Calculated properties

Crystal, Space group, Functional, Result
Al4P2AsSb, Cm, LDA, unit cell volume 364.1 Å³; number of atoms in the cell 16
Ag6RuF12, R-3, r2SCAN, conventional cell volume (hexagonal axes) 861.3 Å³; number of formula units Z 3
Ag8Ba16O32PrSc7, No. 139, r2SCAN, cell volume V 2355 Å³; number of atoms in the cell 128
alpha-cristobalite SiO2, P41212, PET-OMat-S (machine-learned potential), unit-cell volume 183.3 Å³; number of atoms in the cell 12